DFT results

Calculations on ZnNiGaAl in P4mm with HSE06 yield a conventional cell volume (Z = 1) of 54.74 Å³.
With r2SCAN, we obtain for YbYInH2 in I4mm a cell volume of 176.3 Å³ and a number of atoms in the cell of 10.
With r²SCAN+rVV10, we obtain for Nb3Mo7 in C2/m a unit cell volume of 322.8 Å³ and a number of atoms in the cell of 20.
Calculations on ε-silver vanadium oxide with r2SCAN yield a volume of the unit cell (Z = 2) of 406.6 Å³ and a volume per atom of 11.96 Å³.